Compound  Space group  Case  Method  Result
CsSrH3 (cesium strontium hydride)  Pm-3m  -  r2SCAN  theoretical least direct gap 3.26 eV
gamma-TiAl  P4/mmm  +3% biaxial strain in the (001) plane, other dimensions held  PET-MAD-S 1.6 (machine-learned potential)  lowest optical phonon at the zone centre (negative if imaginary) 268.7 cm⁻¹